First-principles data

We ran DFT-HSE06 on In2ClF (Pmc21) and found that its theoretical Eg is 0.74 eV.

When MgCd3S4 (P-43m) (-1.6% biaxial strain in the (001) plane) is calculated with DFT-PBEsol, the theoretical Eg is 1.53 eV.

We ran DFT-r2SCAN on La2Ni (C2/m) and found that its theoretical Eg is 0.00 eV.

We ran DFT-HSE06 on strontium cobalt protactinium oxide (SrCoPaO5) (C2/c) and found that its theoretical Eg is 3.08 eV.

When the Mg-Y-Pt-Al compound MgYPt2Al2 (P-3m1) is calculated with DFT (LDA), the theoretical Eg is 0.00 eV.

When scandium zirconium niobium carbide (ScZr2NbC4) (Cmmm) is calculated with DFT-HSE06, the theoretical Eg is 0.00 eV.

When cobalt iridium telluride (CoIr2Te4) (Fd-3m) is calculated with DFT-HSE06, the theoretical Eg is 0.84 eV.

We ran DFT-HSE06 on zirconium niobium selenide (ZrNbSe4) (P2/m) (under uniaxial strain of -1.5% in the [001] direction) and found that its theoretical Eg is 0.00 eV.

When Sr3In2Sn4 (C2/m) is calculated with DFT-HSE06, the theoretical Eg is 0.00 eV.

We ran DFT-HSE06 on AgCe3GeS7 (P63) and found that its theoretical Eg is 2.75 eV.

We ran HSE06+D3 on GeSb4S7 (P-3m1) and found that its theoretical Eg is 0.61 eV.

When mercury zinc tin oxide (Hg8Zn7SnO16) (C2/m) is calculated with r²SCANh, the theoretical Eg is 1.29 eV.

We ran DFT-HSE06 on SrMoF6 (R-3) (remark: doubtful) and found that its theoretical Eg is 2.17 eV.

We ran DFT-HSE06 on thallium osmium bromide (Tl2OsBr6) (I4/mmm) and found that its theoretical Eg is 1.31 eV.

We ran DFT-r2SCAN on bismuth tantalum oxide (BiTaO4) (Pnna) and found that its theoretical Eg is 3.54 eV. When BiTaO4 (phase not stated) is measured, the band gap is 2.6 eV.

When Ag2S2O7 (C2/m) is calculated with DFT-HSE06, the theoretical Eg is 4.08 eV.

We ran DFT-HSE06 on indium niobium telluride (InNbTe2) (P-6m2) and found that its theoretical Eg is 0.00 eV.

When Ra2CeAmO6 (Fm-3m) is calculated with DFT-r2SCAN, the theoretical Eg is 0.95 eV.

When TaWMo2Si8 (Pmmm) is calculated with optPBE-vdW, the theoretical Eg is 0.00 eV.

We ran r²SCAN+rVV10 on C12H10Cl2N2O6 (P-1) and found that its theoretical Eg is 3.09 eV.

We ran AM05 on In4SeS (R-3m) (at a pressure of 2 GPa) and found that its theoretical Eg is 0.00 eV.

We ran DFT-HSE06 on indium hafnium oxide (In2Hf2O7) (C2/m) and found that its theoretical Eg is 4.33 eV.

We ran DFT-HSE06 on magnesium zinc cobalt fluoride (MgZnCoF6) (P-31c) and found that its theoretical Eg is 5.26 eV.

When cubic perovskite YbCsCl3 (Pm-3m) (under uniaxial strain of +2.4% in the [110] direction) is calculated with DFT (LDA), the theoretical Eg is 0.66 eV.

We ran DFT-HSE06 on lutetium cobalt germanide (LuCo2Ge2) (I4/mmm) (under uniaxial strain of -1.5% in the [001] direction) and found that its theoretical Eg is 0.00 eV.

We ran DFT-HSE06 on lanthanum yttrium phosphide (La5YP6) (C2/m) and found that its theoretical Eg is 0.05 eV.

When cesium zinc tin telluride (Cs2ZnSnTe4) (C2/c) is calculated with DFT-HSE06, the theoretical Eg is 1.33 eV.

When a (100) film of Au3SbBi2 (~14 Å slab cut parallel to {11-20} of the hexagonal parent structure, with As occupying the outermost Bi sites) is calculated with DFT-HSE06, the theoretical Eg is 0.00 eV.

We ran PBEsol+DMFT on the (100) face of Ta-Ru compound Ta4Ru (I4/m) (3.6 Å slab) and found that its theoretical Eg is 0.00 eV.

When ScCa3NSb2 (Immm) (under uniaxial strain of +1% in the [010] direction) is calculated with DFT-HSE06, the theoretical Eg is 0.39 eV.

We ran DFT-r2SCAN on scandium zirconium oxide (Sc4ZrO) (C2/m) and found that its theoretical Eg is 0.00 eV.

When lead magnesium tin selenide (PbMgSn2Se4) (Cmmm) is calculated with DFT (LDA), the theoretical Eg is 0.00 eV.